Calculated properties

intermetallic Ta5Nb (P-3m1, no. 164), -1.5% uniaxial deformation along [0001] by PBEsol+DMFT -> Sommerfeld parameter γ 20.562 mJ/(mol K²)
scandium titanium tin nitride (Sc3TiSn2N2) (P3m1, no. 156), +1.6% (0001) biaxial strain by PBEsol+DMFT -> Sommerfeld parameter γ 8.824 mJ/(mol K²)